Simulation summary

compound; space group; system; functional; remark; result
NOF; P2₁2₁2₁, No. 19; -; HSE06+D3(BJ); doubtful: it relaxed to a cell whose proportions differ from the given one's by over 8%; "computed smallest valence-to-conduction band gap at the same k-point 5.506 eV; Hill-averaged shear modulus GH 1.87 GPa; isotropic Young's modulus in the Voigt–Reuss–Hill (VRH) scheme 4.91 GPa; Poisson's ratio (Hill) 0.312"
BaDy₂PdO₅; P4/mbm, No. 127; temp. 300 K; DFT-r2SCAN; -; "median mean free path of heat-carrying phonons 10 nm; median group speed of heat-conducting phonon modes 2.5 km s⁻¹; median τ of heat-carrying phonons 4.6 ps"